Calculated properties

r²SCAN run on scandium tin oxide (Sc2SnO2) (I4/mmm) finished: energy above hull = 82 meV/atom, cohesive energy = 6.08 eV/atom, states at Fermi level = 0.17 per eV per atom, unenhanced Sommerfeld coefficient = 2.05 mJ/(mol K²), density = 4.68 g/cm³, formation energy with spin-orbit coupling = -2.677 eV/atom
r²SCAN run on Ba-Ag-Zn compound Ba2Ag5Zn3 (P-4m2) finished: energy above hull = 53 meV/atom, cohesive energy = 2.47 eV/atom, states at Fermi level = 0.35 per eV per atom, unenhanced Sommerfeld coefficient = 8.2 mJ/(mol K²), density = 7.11 g/cm³